According to r²SCAN, DyNiSn$_{4}$ (space group Cmmm) has a conventional cell volume (Z = 4) of 557.5 Å³. At the r²SCAN level, NiAl6 (space group R-3) shows a conventional cell volume (hexagonal axes, 21 atoms) of 309.2 Å³ and a volume per atom of 14.73 Å³.